1. beta-Si3N4 (P63/m), C on N's site next to interstitial O: HSE06 (remark: the host may rearrange around C_N–O_i(-3); shallow levels aren't counted) lowest stable charge -3 e
2. cubic Sc2O3 (Ia-3), Mg_{Sc}: HSE06 (remark: shallow levels aren't counted) lowest stable charge -1 e
3. baddeleyite (ZrO2), V_{O}-Sr_{Zr}: HSE06 (remark: shallow levels aren't counted) lowest stable charge -2 e
4. CuAu-I ordered In0.5Ga0.5As (P-4m2), V_{Ga}-Be_{Ga}, ordered mixed crystal: HSE06 (remark: Be_Ga–v_Ga can rearrange into a lower defect; shallow levels aren't counted) lowest stable charge -3 e